Calculated properties

According to r2SCAN meta-GGA, Rh₃Mn₂La (P6/mmm, No. 191) has a computed band gap of 0.00 eV.
At the GGA-PBEsol level, Al₃AgLa₃Ge₂ (P6̄2m, No. 189) shows an electrical resistivity at 300 K of 116.1 micro-ohm cm.
According to r²SCAN+rVV10 shifted to the HSE06 gap, C₁₂H₁₃N₅O₂S (P1̄, No. 2) has a direct absorption onset at α = 1 μm⁻¹ of 3.93 eV, a computed absorption onset energy minus bandgap of 0.01 eV, a direct absorption onset at α = 10 μm⁻¹ of 4.01 eV, a linear absorption coefficient (direct transitions, 589 nm) of 0.00 per μm and a η_max of an ideal 0.5 μm thick solar cell (direct transitions only) of 0.1 %.
At the r²SCAN+U level, CrMn₂Pb₂O₉ (P1̄, No. 2) shows an avg. Bader vol. (Pb) of 20.8 Å^3, an avg. Bader vol. (Mn) of 6.8 Å^3, an avg. Bader vol. (Cr) of 7.1 Å^3 and an avg. Bader vol. (O) of 13.5 Å^3.
At the RPBE level, the SnNi₂Te₂Se(001) surface (P2₁, No. 4) shows a RPBE ΔE_ads(*H) of 0.24 eV, a ΔE_ads(CO) at the RPBE level of -0.56 eV and a H adsorption energy minus CO adsorption energy (RPBE) of 0.80 eV.
According to r²SCAN+rVV10, HfYSr₂As₄ (P2/m, No. 10) has an absorption cross section per particle volume (C_abs/V) for a small sphere immersed in water, 400 to 700 nm of 19 μm²/μm³ and an absorption cross section per particle volume (C_abs/V) for a small sphere immersed in water, 700 to 1350 nm of 8.7 μm²/μm³.
At the r2SCAN meta-GGA level, IrSrSbO₆ (P3̄1c, No. 163) shows an average net Bader charge per Sr atom of 1.72 e, an average net Bader charge per Ir atom of 2.07 e, an average net Bader charge per Sb atom of 2.99 e and an average net Bader charge per O atom of -1.13 e.
According to r2SCAN meta-GGA, Ag₂Na (Fd3̄m, No. 227) has a superconducting critical temperature T_c at μ* = 0.10 of 0.00 K and a superconducting critical temperature T_c at μ* = 0.16 of 0.00 K.
According to r2SCAN meta-GGA, CuPtPdGe (F4̄3m, No. 216) has a computed band gap in the presence of spin-orbit coupling of 0.00 eV.
According to HSE06 hybrid DFT, Ta₂CeRbO₇ (P4/mmm, No. 123) has a computed band gap of 2.81 eV.
According to r2SCAN meta-GGA, Pt₅Pd₂Cr (I4/mmm, No. 139) has an E_form of -0.20 eV atom⁻¹.
At the r²SCAN with spin–orbit coupling level, eta-carbide Cr₃Nb₃C (remark: The undoped crystal's own electrons and holes change the coefficient by 10 μV/K or more up to 10²¹ per cm³ at 300 K, up to 10²¹ at 600 K and up to 10²¹ at 900 K, and the second set's often at heavier doping and lower temperature too. Those values, of which some even have their sign reversed, hang on the overlap, and on giving electrons and holes the same relaxation time. r2SCAN can close a real gap. HSE06 gives these bands no gap) shows an intrinsic thermopower at 300 K of -9 μV K⁻¹, an intrinsic thermopower at 600 K of -17 μV K⁻¹ and an intrinsic thermopower at 900 K of -17 μV K⁻¹.
According to r²SCAN+rVV10, a Ta₂GaC (0001) (P6₃/mmc)/CuS (0001) (P6₃/mmc) stack has a work of separation W_sep of 4.23 J/m2, a shortest nearest-neighbor distance across the interface of 2.44 Å and a contact potential difference Φ(Ta₂GaC) − Φ(CuS) of 1.30 eV.
At the r²SCAN+rVV10 shifted to the HSE06 gap level, NpKCl₅ (C2/c, No. 15) shows a refractive index at 13° from [001] at a wavelength of 589 nm of 1.70, a n (E ∥ b, λ = 589 nm) of 1.78 and a refractive index at 589 nm for light polarized at 37° to a of 1.79.
In the lab, GaMnCo2 (Fm-3m) shows an ordered moment of 3 μB (L21, for Mn). According to AM05, Heusler GaMnCo₂ (Fm3̄m, No. 225) has an electronic density of states near the Fermi level (within about 0.2 eV) of 0.566 states/eV per atom, an avg. Fermi velocity v_F of 1.874 10⁵ m/s, a DOS spin polarization near E_F of 73.86 % and a largest local magnetic moment (spin contribution) of 2.661 μ_B.
At the r2SCAN meta-GGA level, Ni₂Y₃Si₃ (Cmcm, No. 63) shows an absorption cross section per particle volume (C_abs/V) for a small sphere immersed in water, 400 to 700 nm of 15 μm²/μm³ and an absorption cross section per particle volume (C_abs/V) for a small sphere immersed in water, 700 to 1350 nm of 6.1 μm²/μm³.